Calculated properties

formula & symmetry & system & theory & cell volume per atom [Å³ per atom] \\
\hline
SrMgS2O8 & R-3 & - & SevenNet-l3i5 (machine-learned potential) & 12.3 \\
Sr2SiGeH12 & #166 & biaxially strained by -1.2% in the (0001) plane & SOGGA & 9.4 \\